Computed values

* VSn₂PtSe₈ (P3m1): r2SCAN+rVV10 (remark: another spin order may be lower) total magnetic moment per formula unit 1.25 μB
* vaesite (nickel disulfide): r2SCANh (remark: in its own antiferromagnetic order) M_tot 0.00 μB per formula unit